r2SCAN+rVV10 shifted to the HSE06 gap predicts that silver gallium telluride (AgGaTe2) (P21/c, no. 14) has a calculated absorption edge offset above Eg of 0.14 eV, a direct absorption onset at α = 10 μm⁻¹ of 2.02 eV, an absorption coefficient at 589 nm from direct transitions of 13 per μm and a maximum theoretical PV efficiency for a 0.5-micrometer-thick absorber (direct absorption only) of 29.0 %.
r2SCAN+rVV10 predicts that Tl2TeAt4 (I4/mmm, no. 139) has a distance between the nearest tellurium and astatine atoms of 3.07 Å and a distance between the nearest thallium and astatine atoms of 3.67 Å.
r2SCAN + spin-orbit coupling gives electrons in the conduction band of Sb2TeSe2 (R-3m, no. 166) (remark: The undoped crystal's own electrons and holes change the coefficient by 10 μV/K or more up to 10¹⁸ per cm³ at 600 K and up to 10¹⁹ at 900 K, and the second set's often at heavier doping and lower temperature too. Those values hang on the gap, and on giving electrons and holes the same relaxation time. r2SCAN usually makes a gap too narrow. HSE06 gives these bands a gap of 0.50 eV) a maximum PF/τ at 300 K with a Seebeck coefficient of at least 100 μV/K in magnitude of 9.7 ×10¹⁰ W/(m K² s).
r2SCAN+rVV10 gives Sr4NTe2 (I4/mmm, no. 139) an interband imaginary permittivity ε″ at 3 eV of 2.7 and an interband imaginary permittivity ε″ at 5 eV of 8.2.